Computed values

According to r2SCAN+U, TiVF6 (space group R-3) has an energy difference ΔE = E(AFM) − E(FM) with both states in the same structure of 9.1 meV per magnetic atom, a change in the magnetic energy difference (antiparallel minus parallel) per 1% volume increase of -0.74 meV per magnetic atom and a ratio of local moment magnitudes in the ferromagnetic state to those in the antiferromagnetic state of 1.05.
According to r2SCAN+U, Ag2CoCrO4 (space group P-3m1) has an energy difference ΔE = E(AFM) − E(FM) with both states in the same structure of -29.0 meV per magnetic atom, a change in the magnetic energy difference (antiparallel minus parallel) per 1% volume increase of 4.51 meV per magnetic atom, a volume expansion with ferromagnetically aligned spins relative to antiferromagnetically aligned spins of 0.46 %, a ratio of local moment magnitudes in the ferromagnetic state to those in the antiferromagnetic state of 1.02, an unsigned change in the stabilisation energy of parallel over antiparallel spins under +1% volumetric strain of 4.51 meV per magnetic atom and an abs(ΔV/V) required for degeneracy of the parallel and antiparallel spin configurations of 4.6 %.